First-principles data

According to GGA-PBE, LiMg2N (space group P63/mmc) has a unit cell volume of 129.0 Å³ and a number of formula units Z of 2. According to r²SCAN+rVV10, BiAl2AsO6 (space group P-3) has a unit cell volume of 265.4 Å³ and a number of atoms in the cell of 20. At the r²SCAN level, SrO (space group P63/mmc) shows a unit cell volume of 81.24 Å³, a number of formula units Z of 2 and a volume per atom of 20.31 Å³. At the HSE level, Ge3Si2 (space group I41/amd) shows a unit cell volume of 434.1 Å³, a number of formula units Z of 4 and a volume per atom of 21.71 Å³. According to HSE06+D3, GaBiSe (space group C2/m) has a unit cell volume (12 atoms) of 353.0 Å³. At the r²SCAN level, KBaRhH6 (space group F-43m) shows a unit cell volume of 513.4 Å³ and a number of atoms in the cell of 36. At the GGA-PBE level, BaBOF3 (space group Cc) shows a unit cell volume of 331.4 Å³ and a number of atoms in the cell of 24. According to r²SCAN, FeRh5Ga6 (space group Immm) has a unit cell volume of 319.4 Å³ and a number of formula units Z of 2. According to r²SCAN, AgMg(SO4)2 (space group C2/m) has a unit cell volume (Z = 2) of 294.5 Å³. At the PET-OMAD-S (machine-learned potential) level, SnBr2 (space group P63/m) shows a unit cell volume of 551.3 Å³, a number of formula units Z of 6 and a volume per atom of 30.63 Å³. According to PET-OMAD-S (machine-learned potential), SrCdSn2O6 (space group R3) has a unit cell volume (hexagonal axes) of 413.9 Å³ and a number of atoms in the cell of 30. According to r²SCAN, MnGeO4 (space group Pmmm) has a unit cell volume of 111.0 Å³ and a number of atoms in the cell of 12. According to r²SCAN, Fe3CoPt6 (space group P21/m) has a unit cell volume (Z = 2) of 283.0 Å³. At the r²SCAN level, ZrGeO4 (space group P4/nbm) shows a unit cell volume of 124.0 Å³ and a number of formula units Z of 2. According to GGA-PBEsol, Pd5Se (space group C2/m) has a unit cell volume of 179.2 Å³, a number of atoms in the cell of 12 and a volume per atom of 14.93 Å³. At the CHGNet 0.3.0 (machine-learned potential) level, rock-salt HgS (space group Fm-3m) shows a unit cell volume (8 atoms) of 173.9 Å³. According to r²SCAN, Sr3LaFe2Ta2O12 (space group P1) has a unit cell volume of 253.4 Å³ and a number of formula units Z of 1. According to r²SCAN, PtAg2Zn3 (space group Cmmm) has a unit cell volume (Z = 4) of 362.9 Å³ and a volume per atom of 15.12 Å³. According to DFT-LDA, InBNP (space group Pmc21) has a unit cell volume (Z = 2) of 106.2 Å³ and a volume per atom of 13.28 Å³. According to r²SCAN+rVV10, RbZn2Sb2 (space group I4/mmm) has a unit cell volume of 281.8 Å³ and a number of formula units Z of 2. At the r²SCAN level, MnB2 (space group Immm) shows a unit cell volume of 132.1 Å³ and a number of formula units Z of 6. At the r²SCAN level, Sr3Ac2UN6 (space group C2/m) shows a unit cell volume (24 atoms) of 447.6 Å³. At the GGA-PBEsol level, Rb2Cu2SeTe (space group P-6m2) shows a unit cell volume of 167.0 Å³ and a number of formula units Z of 1. At the vdW-DF-cx level, LaGa2Cu3O6 (space group C2/m) shows a unit cell volume (24 atoms) of 314.5 Å³.